formula  space group  theory  result
orthorhombic BiIrSe3  Pnma  r2SCAN+rVV10  volume per atom 23.0 A^3/atom
RuNi3Ag3Al  R3m  r2SCAN meta-GGA  formation energy per atom 0.21 eV atom⁻¹